Computed values

Compound  Space group  Functional  Calculated band gap [eV]
rhombohedral selenium trioxide  R3̄c  HSE06  2.2